ReCaO$_3$ (Pnma) by HSE06 -> computed band gap 2.5 eV